Simulation summary

Q: What does DFT-PBE give for LaPd [Cmcm]?
A: The cell volume (Z = 4) is 207.4 Å³.

Q: What does PET-MAD-S 1.6 (machine-learned potential) give for TiRh3 [Pm-3m]?
A: The cell volume (Z = 1) is 56.03 Å³ and the volume per atom is 14.01 Å³.

Q: What does DFT-PBEsol give for SnSiGe2 [P3m1, No. 156]?
A: The cell volume is 99.59 Å³ and the number of atoms in the cell is 4.

Q: What does DFT-PBEsol give for Zn3Hg5S8 [Pm, No. 6]?
A: The cell volume is 367.0 Å³ and the number of atoms in the cell is 16.